First-principles data

ordered In0.5Al0.5Se (No. 140); PET-OMAD-S (machine-learned potential); unit-cell volume (16 atoms): 395.8 Å³
Ag2NiO2 (No. 166); DFT-PBE; unit-cell volume (hexagonal axes, Z = 3): 185.7 Å³; volume per atom: 12.38 Å³
vacancy-ordered double perovskite Cs2TeBr6 (Fm-3m); PBE+D3(BJ); unit-cell volume (Z = 4): 1318 Å³; volume per atom: 36.61 Å³
Si2Tc (No. 225); DFT-r2SCAN; unit-cell volume: 184.4 Å³; number of formula units Z: 4
AgSSrTe2Y (No. 63); PET-MAD-S 1.6 (machine-learned potential); unit-cell volume: 671.3 Å³; number of formula units Z: 4
InNb2Sn (No. 8); DFT-r2SCAN; unit-cell volume: 1192 Å³; number of formula units Z: 14
Nb2Se9 (No. 15); HSE06+D3; unit-cell volume: 1160 Å³; number of formula units Z: 4; volume per atom: 26.37 Å³
γ-Mg2O4Si; DFT-PBE; unit-cell volume: 541.5 Å³; number of formula units Z: 8